Calculated properties

When intermetallic Hf₂RuRh (Fm3̄m, No. 225) is calculated with TM, the electronic density of states near the Fermi level (within about 0.2 eV) is 0.809 states/eV per atom and the average band velocity magnitude at E_F is 4.125 10⁵ m/s.

When Na₂CuP₄O₁₂ (C2/c, No. 15) is calculated with r²SCAN+U, the m(Cu) is 0.77 μB.

We ran r²SCAN on amorphous Zr61Ta25Cu14 (remark: a learned potential made the glass) and found that its dens. is 8.918 g/cm3, its mean coordination number is 12.367, its average bond length d_avg is 3.080 Å and its formation energy is 0.112 eV/atom.

When ScRu₆As₄ (scandium ruthenium arsenide) (P6̄m2, No. 187) is calculated with r²SCAN, the reflectance at 450 nm is 51 %, the reflectance at 550 nm is 55 %, the reflectance at 633 nm is 54 % and the reflectance at 650 nm is 55 %.

We ran r²SCAN+rVV10 on Ra₂CuCl₆ (radium copper chloride) (P2₁/c, No. 14) and found that its electron DOS mass m_de is 12 m₀, its conduction band effective density of states N_c at 300 K is 1.1e+21 per cm³, its energy separation to the next conduction band of the same spin is 0.00 eV, its E_CBM(opposite spin) − E_CBM is 3.82 eV, its effective mass (holes) is 14 m₀ and its m*_DOS,h is 6.0 m₀.

When arsenic on the indium site (AsIn) in InAl₃As₄ (indium aluminum arsenide) (P4̄3m, No. 215) is calculated with r²SCAN with HSE06 band edges, the unpaired-electron count n_unp at a net charge of +2 is 0.00, the unpaired-electron count n_unp at a net charge of +1 is 1, the unpaired-electron count n_unp at a net charge of 0 is 0.00 and the unpaired-electron count n_unp at a net charge of -1 is 1.

When rubidium tetraperoxomolybdate(VI) (P2₁/c, No. 14) is calculated with r²SCAN shifted to the HSE06 gap, the zero-frequency electronic refractive index is 1.77, the high-frequency dielectric constant is 3.14, the refractive index n (λ = 589 nm) is 1.81, the Δn (long-wavelength limit) is 0.021, the birefringence Δn at 589 nm is 0.020 and the Abbe number is 22.

When GaAlBP3 (P3m1) (+1.5% biaxial strain in the (0001) plane, other dimensions held) is calculated with DSH, the calculated band gap is 1.75 eV.

When YNb(PO4)2(SO4) (Cc) is calculated with r²SCAN, the n(Y 4d) per atom summed over filled states is 1.1, the occupied Y 4d band centre relative to the VBM is -3.80 eV, the n(Nb 4d) per atom summed over filled states is 2.5, the occupied Nb 4d band centre relative to the VBM is -4.93 eV, the n(P 3p) per atom summed over filled states is 1.0 and the occupied P 3p band centre relative to the VBM is -5.04 eV.

We ran HSE06 on an oxygen vacancy (VO) in La₄Al₂O₉ (lanthanum aluminum oxide) (P2₁/c, No. 14) (site 4e at 0.43 0 0.11) (remark: further charges may be stable) and found that its E(2+/+) - E_VBM is 3.61 eV, its E_CBM - E(2+/+) is 2.11 eV, its E(+/0) - E_VBM is 4.80 eV and its E_CBM - E(+/0) is 0.92 eV.

When C₂₆H₁₈N₄ (P1̄, No. 2) is calculated with r²SCAN + spin-orbit coupling, the energy separation of the spin-split valence bands is 0.00 meV, the VB spin-splitting coefficient α is 0.00 eV Å, the magnitude of the conduction-band spin splitting is 0.00 meV and the spin-splitting strength α in the conduction band is 0.00 eV Å.

We ran r²SCAN on Cm₂PoO₂ (I4/mmm, No. 139) and found that its Cm–O nearest-neighbor distance is 2.33 Å and its Cm–Po nearest-neighbor distance is 3.54 Å.

We ran r²SCAN on Y₂FePt₄Si₃ (yttrium iron platinum silicide) (P4̄m2, No. 115) and found that its elastic tensor component C11 is 243 GPa, its elastic tensor component C12 is 95.3 GPa, its elastic tensor component C13 is 143 GPa, its elastic tensor component C33 is 247 GPa, its elastic tensor component C44 is 66.8 GPa and its elastic tensor component C66 is 12.1 GPa.

When AgHg₂AlSe₄ (silver mercury aluminum selenide) (I4̄2m, No. 121) is calculated with r²SCAN + spin-orbit coupling, the valence-band split-off energy is 0.22 eV, the energy separation of the spin-split valence bands is 21 meV, the VB spin-splitting coefficient α is 0.27 eV Å, the magnitude of the conduction-band spin splitting is 0.00 meV and the spin-splitting strength α in the conduction band is 0.21 eV Å.

When Rh2TaGe (Cmcm) is calculated with r²SCAN, the E_f is -0.55 eV/atom.

When Fe5Ni (P4/mmm) is calculated with r²SCAN, the electric field gradient (EFG) V_zz at nickel nuclei is 0.93 ×10²¹ V/m², the quadrupole asymmetry parameter for nickel is 0.00, the magnitude of the Ni quadrupole coupling constant is 3.64 MHz and the position of the highest-frequency peak in the nickel NQR spectrum is 1.82 MHz.